DFT results

La2CaTe4 in R-3m was studied in PBE, where its unit cell volume (hexagonal axes) equals 833.1 Å³ and its number of atoms in the cell equals 21.
Within HSE06, RhScLiSb in F-43m is found to have a unit cell volume of 260.0 Å³, a number of atoms in the cell of 16 and a volume per atom of 16.25 Å³.
MgTe (magnesium telluride) in F-43m was studied in PBEsol+D3(BJ), where its unit cell volume (Z = 4) equals 259.0 Å³.
Mn2ErGe2 in I4/mmm was studied in r2SCAN, where its unit cell volume (10 atoms) equals 177.4 Å³ and its volume per atom equals 17.74 Å³.